Computed values

ZnTe/Cd0.5625Mg0.4375Se on GaSb(001) was studied in HSE06+SOC, where its electron barrier from the first layer into the second equals -0.909 eV, its hole barrier from the first layer into the second equals 1.116 eV, its calculated first layer's gap equals 1.959 eV and its calculated second layer's gap equals 2.166 eV.
Within HSE06+SOC, In0.8125Ga0.1875Sb/InAs0.0625Sb0.9375 on InSb(110) (remark: a layer has next to no gap) is found to have an electron barrier from the first layer into the second of -0.021 eV, a hole barrier from the first layer into the second of 0.047 eV, a calculated first layer's gap of -0.073 eV and a calculated second layer's gap of -0.047 eV.
the Si1−xGex (x = 0.1875)/Ge interface on a (110) Ge substrate was studied in HSE06+SOC, where its electron barrier from the first layer into the second equals 0.341 eV, its hole barrier from the first layer into the second equals -0.463 eV, its calculated first layer's gap equals 0.838 eV and its calculated second layer's gap equals 0.716 eV.
Al0.0625Ga0.9375As/Al0.3125Ga0.6875As on GaAs(001) was studied in HSE06+SOC, where its electron barrier from the first layer into the second equals 0.200 eV, its hole barrier from the first layer into the second equals 0.145 eV, its calculated first layer's gap equals 1.373 eV and its calculated second layer's gap equals 1.718 eV.